Simulation summary

Mg3W2N6 (space group I4/mmm)
functional: GGA-PBEsol
volume of the unit cell (Z = 2): 263.5 Å³

LiLuTe2 (space group R-3m)
functional: r²SCAN+rVV10
volume of the unit cell (hexagonal axes, 12 atoms): 328.3 Å³

Nb10ReNi (space group I4/mmm)
functional: r²SCAN
volume of the unit cell: 411.1 Å³
number of formula units Z: 2

MgZn4S5 (space group R3m)
functional: GGA-PBEsol
volume of the unit cell (hexagonal axes): 595.8 Å³
number of formula units Z: 3